Calculated properties

formula	space group	method	result
A15 Ti₃Ir	Pm3̄n	HSEsol	volume of the unit cell 121.4 Å³; number of atoms in the cell 8; volume per atom 15.18 Å³
skutterudite iridium triantimonide	-	SCAN	volume of the unit cell (Z = 8) 792.8 Å³; volume per atom 24.78 Å³
Ba₂Cu₂BiS₅ (barium copper bismuth sulfide)	C2/m	PET-MAD-S 1.6 (machine-learned potential)	volume of the unit cell (Z = 2) 473.6 Å³
Rh₄CoAl₅ intermetallic	P4/mmm	DFT-PBEsol	volume of the unit cell (10 atoms) 127.7 Å³; volume per atom 12.77 Å³
Sn5Ge4Si	Imm2	r2SCAN+SOC	volume of the unit cell (20 atoms) 567.4 Å³
RbAlAs (rubidium aluminum arsenide)	C2/m	DFT-HSE06	volume of the unit cell (Z = 4) 335.7 Å³
LuIrF₆ (lutetium iridium fluoride)	R3̄	DFT-PBEsol	volume of the unit cell (hexagonal axes) 374.9 Å³; number of formula units Z 3; volume per atom 15.62 Å³
ZrPbO₄ (zirconium lead oxide)	I4₁/amd	SevenNet-l3i5 (machine-learned potential)	volume of the unit cell (Z = 4) 338.7 Å³
SrCa₂Sb₂ (strontium calcium antimonide)	P3̄m1	DFT-r2SCAN	volume of the unit cell 183.3 Å³; number of formula units Z 1
Pb₃GeO₅	Pmc2₁	DFT-r2SCAN	volume of the unit cell (18 atoms) 294.1 Å³; volume per atom 16.34 Å³
Y₂ScInF₁₂ (yttrium scandium indium fluoride)	I4̄2m	DFT-PBEsol	volume of the unit cell (Z = 2) 599.0 Å³
Al₃CoNi intermetallic	P3m1	DFT-PBEsol	volume of the unit cell (5 atoms) 66.99 Å³; volume per atom 13.40 Å³
LaTaO4	P2/c	DFT-HSE06	volume of the unit cell (Z = 2) 165.1 Å³
MgTa₄N₃ (magnesium tantalum nitride)	P3̄	DFT-r2SCAN	volume of the unit cell 300.2 Å³; number of formula units Z 3; volume per atom 12.51 Å³
ordered Si₀.₅Ge₀.₅	R3m	PET-OMat-S (machine-learned potential)	volume of the unit cell (hexagonal axes, 42 atoms) 922.9 Å³
TiAl₃ (titanium trialuminide)	Imm2	DFT-PBE	volume of the unit cell (8 atoms) 129.7 Å³
ScNiB₄ (scandium nickel boride)	Cmmm	DFT-PBE	volume of the unit cell 211.2 Å³; number of atoms in the cell 24
PbGe₃ (lead germanide)	R3m	DFT-r2SCAN	volume of the unit cell (hexagonal axes, 24 atoms) 653.6 Å³; volume per atom 27.24 Å³
Sn₃Sb₅ (tin antimonide)	P4mm	PET-MAD-S 1.6 (machine-learned potential)	volume of the unit cell (8 atoms) 244.7 Å³
MgCd₂ZnO₄ (magnesium cadmium zinc oxide)	P3m1	DFT-PBE	volume of the unit cell (8 atoms) 117.8 Å³
Sn₂Bi₂STe₄	R3m	r2SCAN+rVV10	volume of the unit cell (hexagonal axes, Z = 3) 874.3 Å³
Cd5HgSeTe5	P1	Stillinger-Weber (force field)	volume of the unit cell 393.8 Å³; number of formula units Z 1
CsOsF6	R-3m	DFT-HSE06	volume of the unit cell (hexagonal axes) 476.0 Å³; number of formula units Z 3; volume per atom 19.83 Å³
Rb2AgNbO4	I-42m	sX-LDA	volume of the unit cell 312.0 Å³; number of formula units Z 2
MgLa₂CoC (magnesium lanthanum cobalt carbide)	P4/mmm	DFT-PBEsol	volume of the unit cell (5 atoms) 105.5 Å³; volume per atom 21.10 Å³
Ga₂AlP₂As	P3m1	DFT-PBE	volume of the unit cell 130.6 Å³; number of formula units Z 1
YPt₃Be₂ intermetallic	P6/mmm	DFT-r2SCAN	volume of the unit cell (Z = 1) 89.34 Å³
BaMg₂Bi₂ intermetallic	P3̄m1	PET-OMat-S (machine-learned potential)	volume of the unit cell 175.8 Å³; number of formula units Z 1; volume per atom 35.15 Å³
Fe₉Al₂Pt intermetallic	P3̄m1	DFT-HSE06	volume of the unit cell 157.2 Å³; number of formula units Z 1
MnTa₃Se₈ (manganese tantalum selenide)	Imm2	r2SCAN+rVV10	volume of the unit cell 522.2 Å³; number of formula units Z 2
NiIr₃ intermetallic	Pm3̄m	DFT-PBEsol	volume of the unit cell 53.32 Å³; number of formula units Z 1
BaTaNb₂O₆ (barium tantalum niobium oxide)	Amm2	DFT (LDA)	volume of the unit cell 251.5 Å³; number of formula units Z 2